Formula & Space group & System & Method & Remark & Result & experimental value \\
\hline
Hf & Cmcm & - & DFT-r2SCAN & - & N(E$_{F}$) with SOC 0.94 per eV per atom; atomisation energy per atom including spin-orbit effects 5.97 eV atom⁻¹ & Hf (P63/mmc): cohesive energy = 619.4 kJ/mol \\
Al3 La2 Pd2 & C2/m & - & DFT-r2SCAN & - & G 34.9 GPa; elastic modulus 91.9 GPa; Poisson's ratio ν 0.32; density ρ 6.28 g/cm3; B 82.4 GPa; universal anisotropy 0.65 & - \\
Ca1 Mg1 O8 Sc4 & R3m & - & DFT-r2SCAN & - & bandgap pressure coefficient α$_{P}$ 1.2 meV/GPa; calculated ∂E$_{g}$/∂(ln V) -0.18 eV; calculated volume deformation potential of the minimum direct band gap -0.18 eV; B 148 GPa & - \\
A15 V$_{3}$Pd & Pm$\bar{3}$n & +0.5% uniaxial strain along [111] & DFT-r2SCAN & - & lattice parameter a 4.783 angstrom; density ρ 7.867 g/cm3; mean distance to the closest neighbouring atom 2.461 angstrom; minimum first-shell coordination distance d$_{min}$ of V 2.392 angstrom; distance from vanadium to the furthest atom in its first coordination sphere 2.941 angstrom; mean lateral strain ε$_{lat}$ -0.175 % & unstrained V3Pd (Cr3Si type, Pm-3n): a = 4.816 Å \\
WSeTe/In2Se3-oct bilayer & - & - & r2SCAN+rVV10 with HSE06 band edges & unreliable, as it has next to no gap; this method failed a lab check: barrier for holes & valence-band edge of In$_{2}$Se$_{3}$-oct above that of WSeTe -1.588 eV & - \\
HfIr$_{3}$(100) [Pm$\bar{3}$m] on an Y$_{2}$S$_{3}$(10$\bar{1}$) [P2$_{1}$/m] substrate & - & - & r2SCAN+rVV10 with HSE06 band edges & this method failed a lab check: a barrier's change between two metals on one substrate & n-type Schottky barrier 0.20 eV; p-type Schottky barrier 2.15 eV & - \\
Ca1 Ir1 Sn1 & Pnma & - & DFT-r2SCAN & - & V/N 21.7 Å^3/atom & - \\
La2Ge3Si & Fmmm & - & DFT-r2SCAN & - & partial DOS of La 5d states at E$_{F}$ per eV and La atom 0.61; partial DOS of La 4f states at E$_{F}$ per eV and La atom 0.15; partial DOS of Ge 4s states at E$_{F}$ per eV and Ge atom 0.085; partial DOS of Ge 4p states at E$_{F}$ per eV and Ge atom 0.30; partial DOS of Si 3p states at E$_{F}$ per eV and Si atom 0.30 & - \\
Al1 Ca2 F1 O9 Si2 Ti1 & P$\bar{1}$ & - & DFT-r2SCAN & - & number of electrons in occupied 2p states per O atom 5.2; occupied O 2p band centre relative to the VBM -2.22 eV; number of electrons in occupied 2p states per F atom 5.7; occupied F 2p band centre relative to the VBM -5.18 eV & - \\
C2 N2 O1 Y6 & C2/m & - & DFT-r2SCAN & - & N-site V$_{zz}$ -0.74 ×10²¹ V/m²; asymmetry parameter of the electric field gradient at N 0.26; magnitude of the N quadrupole coupling constant 0.367 MHz; highest-frequency N NQR line 0.299 MHz & - \\
MgB$_{2}$(10$\bar{1}$0) [P6/mmm] on a SrHfO$_{3}$(001) [Pnma] substrate & - & - & r2SCAN+rVV10 with HSE06 band edges & this method failed a lab check: a barrier's change between two metals on one substrate & n-type Schottky barrier 1.70 eV; p-type Schottky barrier 4.04 eV & - \\
Cl5 F1 Tl2 U1 & Cm & - & DFT-HSE06 & - & calculated E$_{g}$ 3.37 eV & - \\